1. Ta5TiN6 (space group Imm2): LAK ΔH_f -1.3 eV per atom
2. ferroelectric LiNbO3, Pd at the Li position (Pd_Li), 1/14 substitution: optB86b-vdW (remark: doubtful: it includes the strain energy of another functional's geometry) energy of substitution 5.3 eV
3. RhMn3Ag2 (space group Amm2): BEEF-vdW (remark: not the ground state) total magnetic moment per atom 2.1 Bohr magnetons per atom
4. GaP/Al0.375Ga0.625P on GaP(110): HSE06 + SOC electron barrier from GaP into Al0.375Ga0.625P -0.224 eV, hole barrier from GaP into Al0.375Ga0.625P 0.216 eV, calculated band gap E_g of GaP 2.218 eV, calculated band gap E_g of Al0.375Ga0.625P 2.210 eV
5. Al10Si2O19 (space group Pm): r2SCAN Pugh ratio (K/G) 1.63, compressional wave velocity 8.38 km s⁻¹, S-wave velocity V_S 4.87 km s⁻¹, v_m 5.40 km s⁻¹, θ_Debye 721 K, κ_min 2.0 W/(m K)
6. HfSiO4 (space group I41/amd, #141), complex formed by F at the O position and Ti at the Hf position (F_O–Ti_Hf): HSE06 (0/1+) donor level above the valence band 3.25 eV, (0/1+) donor level below the conduction band 3.99 eV, (1-/0) acceptor level above the valence band 5.83 eV, (1-/0) acceptor level below the conduction band 1.41 eV, (3-/1-) transition level above the valence band 6.63 eV, (3-/1-) transition level below the conduction band 0.61 eV
7. SrY2PtO5 (space group P4/mbm, #127): r2SCAN shifted to the HSE06 gap index of refraction at 589 nm for light polarized perpendicular to the c-axis 2.18, refractive index at 589 nm for light polarized along c 2.24
8. Si5C (space group P3m1, #156): r2SCAN density of states within about 0.2 eV of the Fermi energy 0.068 states/eV per atom